First-principles data

PBEsol gives YScAg2S4 (space group Cmm2) a volume of the unit cell (16 atoms) of 315.1 Å³ and a volume per atom of 19.70 Å³.